DFT results

[PBEsol] Pb2SSe in P4/mmm: cell volume = 112.8 Å³, number of formula units Z = 1
[PBEsol] CdSiS3 in R-3: unit cell volume (hexagonal axes, Z = 6) = 557.8 Å³
[PET-MAD-S 1.6 (machine-learned potential)] lead silicide (PbSi3) in Fmm2: unit cell volume = 416.1 Å³, number of formula units Z = 4, volume per atom = 26.01 Å³
[BEEF-vdW] Mg2CdP2 in P-4m2: volume of the conventional unit cell (5 atoms) = 114.1 Å³